First-principles data

Within r2SCAN meta-GGA, V [P63/mmc, No. 194] is found to have a distance to the convex hull of 96 meV per atom, a cohesive energy per atom of 4.58 eV atom⁻¹, an electronic DOS g(E_F) of 0.60 per eV per atom, an unrenormalised electronic heat capacity coefficient of 1.41 mJ/(mol K²) and a crystal density of 6.23 g/cc. When V (Im-3m) is measured, the Sommerfeld coefficient is 9.26 mJ/(mol K²) (low-temperature calorimetry) and the density is 6 g/cm³ (298 K). When V (phase not stated) is measured, the cohesive energy is 515 kJ/mol (sublimation energy at 298 K).
Within r2SCAN meta-GGA, LaCu [Pm-3m, No. 221] is found to have a distance to the convex hull of 52 meV per atom, a cohesive energy per atom of 4.02 eV atom⁻¹, an electronic DOS g(E_F) of 0.68 per eV per atom, an unrenormalised electronic heat capacity coefficient of 3.22 mJ/(mol K²) and a crystal density of 6.92 g/cc.
Within r2SCAN meta-GGA, Ir2MoIn [P4/mmm] is found to have a distance to the convex hull of 81 meV per atom, a cohesive energy per atom of 5.82 eV atom⁻¹, an electronic DOS g(E_F) of 0.47 per eV per atom, an unrenormalised electronic heat capacity coefficient of 4.44 mJ/(mol K²), a crystal density of 15.69 g/cc and a formation energy per atom including spin-orbit coupling of -0.231 eV atom⁻¹.
Within PBEsol+DMFT, Y2Co4Si3P [P4mm, No. 99] (-1% uniaxial strain parallel to [110]) is found to have a Sommerfeld coefficient γ of 20.84 mJ/(mol K²).
Sr2CuAg4Al5 [Amm2, No. 38] was studied in r2SCAN meta-GGA, where its distance to the convex hull equals 17 meV per atom, its cohesive energy per atom equals 3.37 eV atom⁻¹, its electronic DOS g(E_F) equals 0.30 per eV per atom, its unrenormalised electronic heat capacity coefficient equals 8.5 mJ/(mol K²) and its crystal density equals 5.43 g/cc.
ScS [P63/mmc, No. 194] was studied in PET-OMAD-S (machine-learned potential), where its lowest Γ-point phonon frequency excluding acoustic modes (imaginary reported as negative) equals 207.4 1/cm, its linear CTE α_avg (300 K) equals 13.83 10⁻⁶/K, its in-plane (⊥ c) coefficient of linear thermal expansion at 300 K equals 12.68 10⁻⁶/K, its c-axis coefficient of thermal expansion (CTE) at 300 K equals 16.14 10⁻⁶/K, its macroscopic Grüneisen parameter at 300 K equals 1.836 and its C_p at 300 K equals 45.86 J/(mol K).
CoNiPt2 [P4/mmm, No. 123] was studied in r2SCAN meta-GGA, where its distance to the convex hull equals 0.0 meV per atom, its cohesive energy per atom equals 5.33 eV atom⁻¹, its electronic DOS g(E_F) equals 0.72 per eV per atom, its unrenormalised electronic heat capacity coefficient equals 6.80 mJ/(mol K²), its crystal density equals 15.84 g/cc and its formation energy per atom including spin-orbit coupling equals -0.134 eV atom⁻¹.
Within r2SCAN meta-GGA, Sr4IrO6 [R-3c, No. 167] is found to have a constant-pressure heat capacity at 300 K of 242 J/(mol K), a gravimetric heat capacity (T = 300 K) of 0.379 kJ/(kg K) and an electronic part of the specific heat of 2 J/(mol K).
Mn2Ni9In [P4/mmm] was studied in r2SCAN meta-GGA, where its distance to the convex hull equals 32 meV per atom, its cohesive energy per atom equals 4.37 eV atom⁻¹, its electronic DOS g(E_F) equals 0.54 per eV per atom, its unrenormalised electronic heat capacity coefficient equals 15.2 mJ/(mol K²) and its crystal density equals 8.94 g/cc.
CaAuIn2 [Cmcm, No. 63] was studied in r2SCAN meta-GGA, where its vib. entropy (50 K) equals 29.2 J/(mol K), its vib. entropy (100 K) equals 75.2 J/(mol K), its vib. entropy (200 K) equals 136.4 J/(mol K), its vib. entropy (298 K) equals 174.4 J/(mol K), its vib. entropy (600 K) equals 243.2 J/(mol K) and its vib. entropy (1000 K) equals 294.0 J/(mol K).
Within PBEsol+DMFT, Rh3AsP [I212121, No. 24] is found to have a Sommerfeld coefficient γ of 6.315 mJ/(mol K²).
CoPd3 [P63/mmc, No. 194] was studied in r2SCAN meta-GGA, where its distance to the convex hull equals 47 meV per atom, its cohesive energy per atom equals 4.23 eV atom⁻¹, its electronic DOS g(E_F) equals 1.05 per eV per atom, its unrenormalised electronic heat capacity coefficient equals 9.84 mJ/(mol K²) and its crystal density equals 11.02 g/cc.